{"compound": "pyrite-type PtP2", "space_group": "Pa-3, No. 205", "method": "r²SCAN", "highest polar longitudinal optical phonon frequency [cm⁻¹]": 384}
{"compound": "SrLaAuSeS2", "space_group": "Cmcm", "method": "r2SCAN and r2SCAN+rVV10", "highest polar longitudinal optical phonon frequency [cm⁻¹]": 272}